Simulation summary

Sr4O2(SO4)S in C222
functional: r2SCAN meta-GGA
energy of formation: -2.36 eV per atom

LaRu2B2 in Fddd, no. 70
functional: r2SCAN meta-GGA
colour CIELAB (L*): 77
colour CIELAB (a*): 0.00
colour CIELAB (b*): 4
colour CIELAB (C*): 4

amorphous Y0.7Sr0.3O1.35 on 4H-SiC
functional: r2SCAN with hybrid band edges
remark: a learned potential made the glass
hole barrier: 2.25 eV

Mg(NH3)2Cl2 in C2/m, Li on Mg's site, in equilibrium with the phases into which the crystal would decompose
functional: r2SCAN+rVV10 with HSE06 band edges
remark: The perfect crystal gains by a distortion that a defect or a carrier set off in another calculation, so it is probably unstable at 0 K, and these numbers are for the undistorted form
formation energy with Fermi level at valence band top (charge +1): 3.88 eV
formation energy with Fermi level at valence band top (charge 0): 3.37 eV
formation energy with Fermi level at valence band top (charge -1): 4.46 eV

KCl in Cmcm, no. 63
functional: r2SCAN+D4
mean electronic relative permittivity: 1.976
long-wavelength refractive index (mean over directions): 1.405
measured: KCl (Fm-3m): electronic permittivity 2.1 (table mostly at 300 K); KCl (phase not stated): refractive index 1.49 (average index)

rock-salt PbSe, Pb-on-Se antisite
functional: r2SCAN+rVV10 with HSE06 band edges
remark: further charges may be stable
transition level above valence band (+4/0): 0.28 eV
transition level below conduction band (+4/0): 0.44 eV
transition level above valence band (0/-1): 0.41 eV
transition level below conduction band (0/-1): 0.31 eV
transition level above valence band (-1/-2): 0.42 eV
transition level below conduction band (-1/-2): 0.30 eV

Pb2SiGe2 in Cm
functional: DFT (PBEsol)
remark: without LO-TO splitting
top optical phonon: 350 cm⁻¹

Y3Ni2Sn7 in Cmmm, no. 65
functional: r2SCAN meta-GGA
states at the Fermi level per eV per atom of its element (Y 4d): 0.37
states at the Fermi level per eV per atom of its element (Ni 3d): 0.28
states at the Fermi level per eV per atom of its element (Sn 5s): 0.052
states at the Fermi level per eV per atom of its element (Sn 5p): 0.19